Calculated properties

Formula, Functional, Volume of the conventional unit cell (3 atoms) [Å³]
hexagonal niobium diboride, DFT (PBEsol), 27.28